DFT results

Hf3AlN2 (Immm) | GGA-PBEsol | volume of the unit cell: 174.6 Å³ | number of atoms in the cell: 12 | volume per atom: 14.55 Å³
Sm6Mo5Te28 (Cm) | r2SCAN meta-GGA | volume of the unit cell: 2374 Å³ | number of formula units Z: 2
Pb3SeTe2 (Immm) | vdW-DF3-opt2 | volume of the unit cell: 391.7 Å³ | number of formula units Z: 2 | volume per atom: 32.64 Å³
ZrTaZn4 (F-43m) | HSE06 hybrid DFT | volume of the unit cell (24 atoms): 380.3 Å³ | volume per atom: 15.84 Å³